Calculations on Ni3Fe2Sb(PO4)6 (space group R3) with r2SCAN+U yield a magnetic moment of 5.00 μB per formula unit.
With DFT (r2SCAN), we obtain for SmBO3 (space group C2/c) (remark: 4f moments left out) a net moment m per formula unit of 0.00 μB.